formula; space group; theory; result
Bi3AsTe3; P21/m, monoclinic; r²SCAN+rVV10; "m*_DOS (electrons) 0.35 m₀; effective conduction band density of states (300 K) 5.1e+18 cm^-3; energy separation between the two lowest conduction bands 0.22 eV; hole effective mass m_h* 0.67 m₀; m_dh* 2.4 m₀; effective density of states in the valence band at 300 K 9e+19 cm^-3"
K4MnNp3O12; Im-3m, cubic; DFT (r2SCAN); computed band gap with SOC 0.97 eV